Compound	Space group	System	Theory	Remark	Result	measured
Cs2CuAs	Cmcm	-	HSE06 hybrid DFT	-	volume per atom 35.7 A^3/atom	-
KBa2Cu3As3	P-62m	-	r2SCAN+rVV10	-	crystal density 5.53 g/cm³; energy above the convex hull of competing phases 9 meV atom⁻¹; atomization energy per atom 3.73 eV atom⁻¹; density of states at the Fermi level 0.20 per eV per atom	-
YFe4Si4	P4/nmm	no spin	r2SCAN meta-GGA	-	volume per atom 12.7 A^3/atom	-
Li3FeO4	P2/c	-	r2SCANh	-	heat of formation -1.85 eV atom⁻¹	-
RbNi₄O₆	R3̄m	-	r2SCAN+rVV10	-	crystal density 4.46 g/cm³; atomization energy per atom 4.59 eV atom⁻¹; density of states at the Fermi level 0.17 per eV per atom	-
rutile MgF2	P42/mnm	-	r2SCANh	-	calculated smallest valence-to-conduction band gap at the same k-point 9.017 eV	band gap = 12.0 eV
ordered SnS₁.₄Se₀.₆	Cm	two-dimensional structure, 1 layer	PBE+D3(BJ)	-	energy of cleavage 0.34 J/m2	-
PrYThAl₄	Imm2	Hᵢ	r2SCAN meta-GGA	4f moments left out	binding energy of a single interstitial H atom 0.92 eV; partial atomic volume of a single added H atom -0.6 Å3; change in total magnetization of the cell upon insertion of one H atom -0.86 μB	-
MgCd₂WO₆	R3	-	an optimally tuned hybrid (PBE-based)	-	tuned short-range exact-exchange admixture 24.0 %; quadratic spread of the Wannier function used to tune the functional 1.08 Å²	-
KCr₄O₈	I4/m	-	PBEsol+DMFT at 600 K, paramagnetic	-	m*/m_DFT from DMFT 5.6; DMFT Sommerfeld coefficient per mole of formula units 110.1 mJ/(mol K²); largest instantaneous local magnetic moment along one axis from DMFT 2.52 μB; max. long-lived local moment m_z (DMFT, PM phase) 2.2 μB; calculated paramagnetic-phase band gap from dynamical mean-field theory 0.0 eV	-
KCuF₅	P4/nmm	-	r2SCAN meta-GGA	-	volume per atom 17.3 A^3/atom	-
CsCl-type TiRu	-	at 6 GPa	DFT (PBEsol)	-	stiffness matrix element C44 102.8 GPa; Poisson's ratio (Voigt–Reuss–Hill average) 0.291; polycrystalline longitudinal sound velocity 6.907 km s⁻¹; polycrystalline transverse sound velocity 3.749 km s⁻¹; elastic Debye temperature θ_D 519.6 K	-
CuAu-ordered Ga₀.₅Al₀.₅N	-	-	DFT (PBEsol)	-	Voigt–Reuss–Hill shear modulus 111.5 GPa; Young's modulus (Voigt–Reuss–Hill average) 280.8 GPa; stiffness matrix element C11 382.2 GPa; stiffness matrix element C12 51.31 GPa; stiffness matrix element C13 152.3 GPa	-
Na₅AgAs₂	Pmmn	-	r2SCAN meta-GGA	-	calculated E_g (direct) 0.10 eV	-
HgICl	Pmmn	-	rev-vdW-DF2	-	heat of formation -0.46 eV atom⁻¹	-
La₃AgGeSe₇	P6₃	-	r2SCAN meta-GGA	-	net magnetic moment μ 0.00 μB per atom	-